{"formula": "Ta₃Mo₅", "sg": "Immm", "case": "(0 0 1)-oriented surface, terminated by TaMo over Mo", "xc": "DFT-r2SCAN", "E_vac − E_F [eV]": 4.67}
{"formula": "Fe3Si", "sg": "Fm-3m", "case": "(210) surface", "xc": "DFT-r2SCAN", "E_vac − E_F [eV]": 4.34}
{"formula": "tetragonal WSi₂", "case": "(1 0 1)-oriented surface", "xc": "DFT-r2SCAN", "E_vac − E_F [eV]": 5.12, "measured": "WSi2 (I4/mmm): work function = 4.7 eV (approximate mid-value of reported values)"}
{"formula": "ordered Ba₀.₀₆₂₅Sr₀.₉₃₇₅", "sg": "P4/mmm", "case": "(0 0 1)-oriented surface, terminated by 2 Sr over 2 Sr, 2 Sr, 2 Sr, 2 Sr, 2 Sr and 2 Sr", "xc": "DFT-r2SCAN", "E_vac − E_F [eV]": 2.58}
{"formula": "Cr₂AlC", "sg": "R3m", "case": "(0001)-oriented surface, terminated by Cr over C", "xc": "DFT-r2SCAN", "E_vac − E_F [eV]": 5.17}
{"formula": "W₃Al", "sg": "Pm-3n", "case": "(2 2 1)-oriented surface", "xc": "DFT-r2SCAN", "E_vac − E_F [eV]": 4.28}
{"formula": "Y₄Se₇", "sg": "P-42m", "case": "(1 0 0)-oriented surface", "xc": "r2SCAN+rVV10", "E_vac − E_F [eV]": 3.75}
{"formula": "MnRhGe", "sg": "Ima2", "case": "(110) surface, ending in Rh over Mn", "xc": "DFT-r2SCAN", "E_vac − E_F [eV]": 4.35}
{"formula": "CaNi2Ga", "sg": "P63/mmc", "case": "(10-10) surface, 10.6 Å film", "xc": "vdW-DF3-opt1", "E_vac − E_F [eV]": 3.74}
{"formula": "ZrPtGe", "sg": "Pnma", "case": "(0 1 0)-oriented surface, slab thickness = 7.9 Å", "xc": "DFT-r2SCAN", "E_vac − E_F [eV]": 4.39}
{"formula": "C49 HfSi2", "sg": "Cmcm", "case": "(131) surface", "xc": "DFT-r2SCAN", "E_vac − E_F [eV]": 4.40, "measured": "HfSi2 (Cmcm): work function = 4.51 eV (298 K)"}
{"formula": "Ba4Al3Ge5", "sg": "P-6m2", "case": "(10-10) surface, ending in half a plane of Ba over Al2Ge2", "xc": "DFT-r2SCAN", "E_vac − E_F [eV]": 2.42}
{"formula": "Ta₆SnSb", "sg": "Pm-3", "case": "(1 1 0)-oriented surface, terminated by SnSb over 2 Ta", "xc": "DFT-r2SCAN", "E_vac − E_F [eV]": 4.48}
{"formula": "ScAuAg", "sg": "I4mm", "case": "(110) surface, 5.0 Å film", "xc": "DFT-r2SCAN", "E_vac − E_F [eV]": 3.89}
{"formula": "W2C", "sg": "P-31m", "case": "(11-21) surface", "xc": "DFT-r2SCAN", "E_vac − E_F [eV]": 4.72, "measured": "W2C (phase not stated): work function = 4.58 eV (Richardson constant 190 A/cm2K2)"}
{"formula": "Pt₂Pd₇", "sg": "P-62m", "case": "(10-10)-oriented surface, slab thickness = 6.6 Å", "xc": "DFT-PBEsol", "E_vac − E_F [eV]": 5.57}